{"compound": "Fe3CoNi2Ge3", "space_group": "Amm2", "method": "HSE06", "remark": "another spin order may be lower", "net moment [μB/formula unit]": 9.49}
{"compound": "Nb7Rh", "space_group": "R-3m", "method": "r²SCAN", "magnetic moment [μB/formula unit]": 0.00}
{"compound": "CuKMnS2", "space_group": "#119", "method": "GGA-PBEsol", "remark": "other calculations of this phase find no net moment", "magnetic moment [μB per formula unit]": 5.0}
{"compound": "Fe7Ni2", "space_group": "#164", "method": "r²SCAN", "net moment per formula unit [μB]": 21.39}